First-principles data

We ran r²SCAN on magnesium rhodium gallium boride (Mg2Rh5GaB2) in No. 127 and found that its compression modulus is 200 GPa. When AcMnOTe2 in No. 12 is calculated with r²SCAN, the μ_0M_s is 0.39 T and the spin polarization at EF is 69 %. We ran r²SCAN on intermetallic BaNiZn2Ga in No. 123 and found that its mean atomic volume is 20.9 Å3/atom. We ran r²SCAN on Au5GaSb in P4/mmm and found that its real relative permittivity (n² − k²) at 633 nm is -19 and its optical dielectric constant (imaginary part, 633 nm) is 15. We ran r²SCAN on Ba2Y(CO3)2F3 in Pbcn and found that its relative change in cell parameter a (%) for a relative volume change of 1% is 0.30, its Δb/b (%) per 1% ΔV/V is 0.52 and its Δc/c (%) per 1% ΔV/V is 0.19. When Ga4GeSb2Te in No. 121 is calculated with r2SCAN+SOC (remark: The undoped crystal's own electrons and holes change the coefficient by 10 μV/K or more up to 10¹⁸ per cm³ at 600 K and up to 10¹⁹ at 900 K, and the second set's often at heavier doping and lower temperature too. Those values, of which some even have their sign reversed, hang on the gap, and on giving electrons and holes the same relaxation time. r2SCAN usually makes a gap too narrow. HSE06 gives these bands a gap of 0.74 eV), the intrinsic conductivity normalised by the relaxation time τ at 300 K is 0.00056 ×10¹⁸ per Ω m s, the intrinsic conductivity normalised by the relaxation time τ at 600 K is 0.080 ×10¹⁸ per Ω m s and the intrinsic conductivity normalised by the relaxation time τ at 900 K is 0.57 ×10¹⁸ per Ω m s. When the (110) surface of CNZr4 in No. 109 is calculated with r²SCAN, the surface energy γ is 2.45 J m-2. We ran r²SCAN on the (101) surface of SrMg4Pd in Pmma (ending in half a plane of Mg over Sr) and found that its work function is 3.04 eV.